Calculated properties

With r²SCAN, we obtain for hexagonal Cr2N a formation energy of -0.25 eV/atom. Experiment gives it a formation enthalpy of -25.2 kcal/mol, or -0.364 eV/atom (hexagonal).
Calculations on silver copper cadmium chloride (Ag2CuCdCl6) (P1, #1) with r2SCAN+U yield a formation energy of -0.84 eV/atom.
With r²SCAN, we obtain for intermetallic BaPtZnAl2 (I4mm, #107) a formation energy of -0.62 eV/atom.
With r²SCAN, we obtain for Y8RuCu2 (C2/m) a formation energy of -0.16 eV/atom.
Calculations on Ga7P5Sb2 (R3m, #160) with PBEsol+D3 (remark: doubtful: it includes the strain energy of another functional's geometry) yield a formation energy of -0.25 eV/atom.
Calculations on a disordered solid solution of Gd0.5Y0.5VO4 (I4_1/amd, #141) with r²SCAN yield a formation energy of -3.27 eV/atom.
Calculations on cubic KZnF3 with r²SCAN yield a formation energy of -2.85 eV/atom.
With r²SCAN, we obtain for intermetallic CoPb (P4/nmm, #129) a formation energy of 0.05 eV/atom.